Calculated properties

| Formula | Space group | expt. | Method | Result |
|---|---|---|---|---|
| NaLi2Bi | Fm-3m | - | r2SCAN+rVV10 | mass density 4.91 g/cc; decomposition energy (negative if stable) -17 meV per atom; E_coh 2.33 eV atom⁻¹ |
| CaYGeH | P-6m2 | - | PBEsol | mass density 3.895 g/cc; average nearest-neighbor distance ⟨d_NN⟩ 2.478 angstrom; lattice parameter a 4.740 angstrom; unit-cell parameter c 4.440 angstrom; average distance from the Y site to its first coordination shell 2.220 angstrom |
| RbN3 | R-3m | RbN3 (tetragonal, I4/mcm): density 2.79 g/cm³ (298 K) | r2SCAN+rVV10 | mass density 2.32 g/cc; E_coh 3.99 eV atom⁻¹ |
| Cs3BiF6 | R-3 | - | r2SCAN | mass density 4.42 g/cc; decomposition energy (negative if stable) 15 meV per atom; E_coh 3.78 eV atom⁻¹ |
| Na2NiAuO4 | P2/c | - | r2SCAN+rVV10 | mass density 6.26 g/cc; E_coh 3.91 eV atom⁻¹ |
| KNaNbOF5 | P4/nmm | - | r2SCAN+rVV10 | mass density 3.02 g/cc; decomposition energy (negative if stable) 17 meV per atom; E_coh 5.04 eV atom⁻¹ |
| Rb2CdBr4 | I4/mmm | - | r2SCAN+rVV10 | mass density 3.99 g/cc; decomposition energy (negative if stable) 31 meV per atom; E_coh 2.86 eV atom⁻¹ |
| Na2LiTl2 | I4/mmm | - | PBE | mass density 5.61 g/cc; decomposition energy (negative if stable) 22 meV per atom; E_coh 1.69 eV atom⁻¹; DOS at the Fermi level 0.46 per eV per atom |